Simulation summary

titanium aluminide (TiAl) (R$\bar{3}$m, no. 166) by LDA => unit cell volume (hexagonal axes, 6 atoms) 95.12 Å³
Mo$_2$Cu$_3$K$_3$S$_7$ (P2$_1$, no. 4) by r²SCAN => unit cell volume (Z = 2) 774.3 Å³
YFe3Ga2 (P6/mmm) by r²SCAN => cell volume V (Z = 1) 93.00 Å³
Ba3SrZn3Cl14 (P31m) by SevenNet-l3i5 (machine-learned potential) => volume of the conventional unit cell 558.7 Å³, number of formula units Z 1, volume per atom 26.60 Å³
LaCN$_2$F (P2$_1$/m, no. 11) by r²SCAN => volume of the unit cell (10 atoms) 134.8 Å³, volume per atom 13.48 Å³
Ru$_2$V$_2$SrO$_9$ (Cmc2$_1$, no. 36) by PBE+U => unit-cell volume 697.2 Å³, number of formula units Z 4
Ni$_5$KGe$_3$ (P4/mmm, no. 123) by r²SCAN => cell volume (9 atoms) 142.3 Å³, volume per atom 15.81 Å³
ScVSi (P4/nmm) by r²SCAN => unit cell volume 99.42 Å³, number of formula units Z 2
chalcopyrite AgGaSe2 (I-42d) by PET-OMat-S+D3(BJ) (machine-learned potential) => unit cell volume (Z = 4) 395.1 Å³
Co$_2$YSi$_2$ (I4/mmm, no. 139) by PBE => volume of the conventional unit cell (Z = 2) 146.8 Å³
W2Nb (I4/mmm) by SevenNet-0 (machine-learned potential) => volume of the unit cell (Z = 2) 100.8 Å³
AgCuAl3 (P3m1) by PBEsol => unit cell volume 80.30 Å³, number of atoms in the cell 5